First-principles data

r2SCAN meta-GGA run on Nb2Ru3Sn in No. 65 finished: per-atom electron population of the occupied Sn(5p) states = 2.7, barycentre of the filled part of the Sn 5p band referenced to the Fermi energy = -4.62 eV
r2SCAN meta-GGA run on Ni6SbAs in P4/mmm finished: per-atom electron population of the occupied Ni(3d) states = 8.9, barycentre of the filled part of the Ni 3d band referenced to the Fermi energy = -2.08 eV, per-atom electron population of the occupied Sb(5s) states = 1.6, barycentre of the filled part of the Sb 5s band referenced to the Fermi energy = -11.14 eV, per-atom electron population of the occupied Sb(5p) states = 3.5, barycentre of the filled part of the Sb 5p band referenced to the Fermi energy = -5.55 eV
r2SCAN meta-GGA run on IrPdB in No. 11 finished: per-atom electron population of the occupied Ir(5d) states = 7.8, barycentre of the filled part of the Ir 5d band referenced to the Fermi energy = -3.62 eV, per-atom electron population of the occupied Pd(4d) states = 9.2, barycentre of the filled part of the Pd 4d band referenced to the Fermi energy = -2.99 eV, per-atom electron population of the occupied B(2p) states = 2.5, barycentre of the filled part of the B 2p band referenced to the Fermi energy = -4.92 eV
r2SCAN+rVV10 run on Rb6Br2Cl3F in No. 12 finished: per-atom electron population of the occupied Rb(4p) states = 6.0, rubidium 4p band centre (filled states only, valence band top at zero) = -8.57 eV, per-atom electron population of the occupied Br(4p) states = 5.8, bromine 4p band centre (filled states only, valence band top at zero) = -0.32 eV, per-atom electron population of the occupied Cl(3p) states = 5.8, chlorine 3p band centre (filled states only, valence band top at zero) = -0.66 eV
r2SCAN meta-GGA run on Na3CuTi3S8 in No. 166 finished: per-atom electron population of the occupied Cu(3d) states = 9.5, barycentre of the filled part of the Cu 3d band referenced to the Fermi energy = -2.64 eV, per-atom electron population of the occupied Ti(3d) states = 2.6, barycentre of the filled part of the Ti 3d band referenced to the Fermi energy = -3.51 eV, per-atom electron population of the occupied S(3p) states = 4.8, barycentre of the filled part of the S 3p band referenced to the Fermi energy = -3.49 eV
r2SCAN+rVV10 run on BiInSe in Pnma finished: per-atom electron population of the occupied Bi(6s) states = 1.8, bismuth 6s band centre (filled states only, valence band top at zero) = -10.10 eV, per-atom electron population of the occupied Bi(6p) states = 3.1, bismuth 6p band centre (filled states only, valence band top at zero) = -1.82 eV, per-atom electron population of the occupied In(5s) states = 1.2, indium 5s band centre (filled states only, valence band top at zero) = -5.30 eV
r2SCAN+rVV10 run on NiIr3Sb12 in No. 148 finished: per-atom electron population of the occupied Ni(3d) states = 8.9, barycentre of the filled part of the Ni 3d band referenced to the Fermi energy = -2.95 eV, per-atom electron population of the occupied Ir(5d) states = 8.1, barycentre of the filled part of the Ir 5d band referenced to the Fermi energy = -3.75 eV, per-atom electron population of the occupied Sb(5s) states = 1.7, barycentre of the filled part of the Sb 5s band referenced to the Fermi energy = -10.10 eV
r2SCAN meta-GGA run on La2RhPd3In2 in No. 156 finished: per-atom electron population of the occupied Pd(4d) states = 9.3, barycentre of the filled part of the Pd 4d band referenced to the Fermi energy = -3.11 eV, per-atom electron population of the occupied In(5s) states = 1.2, barycentre of the filled part of the In 5s band referenced to the Fermi energy = -5.99 eV, per-atom electron population of the occupied In(5p) states = 2.0, barycentre of the filled part of the In 5p band referenced to the Fermi energy = -2.66 eV
r2SCAN meta-GGA run on Sr2MgAg4Zn3 in No. 115 finished: per-atom electron population of the occupied Ag(4d) states = 9.9, barycentre of the filled part of the Ag 4d band referenced to the Fermi energy = -5.16 eV, per-atom electron population of the occupied Zn(3d) states = 10, barycentre of the filled part of the Zn 3d band referenced to the Fermi energy = -7.47 eV
r2SCAN+rVV10 run on C16H19FO in No. 4 finished: per-atom electron population of the occupied C(2p) states = 2.9, carbon 2p band centre (filled states only, valence band top at zero) = -4.49 eV, per-atom electron population of the occupied H(1s) states = 0.7, hydrogen 1s band centre (filled states only, valence band top at zero) = -4.90 eV, per-atom electron population of the occupied O(2p) states = 4.6, oxygen 2p band centre (filled states only, valence band top at zero) = -3.66 eV
r2SCAN meta-GGA run on Pr3InO in No. 221 finished: per-atom electron population of the occupied O(2p) states = 4.8, barycentre of the filled part of the O 2p band referenced to the Fermi energy = -5.59 eV
r2SCAN meta-GGA run on BaSr(SeO3)2 in R-3 finished: per-atom electron population of the occupied Ba(5p) states = 6.0, barium 5p band centre (filled states only, valence band top at zero) = -11.22 eV, per-atom electron population of the occupied Se(4p) states = 2.2, selenium 4p band centre (filled states only, valence band top at zero) = -4.97 eV, per-atom electron population of the occupied O(2p) states = 5.0, oxygen 2p band centre (filled states only, valence band top at zero) = -2.64 eV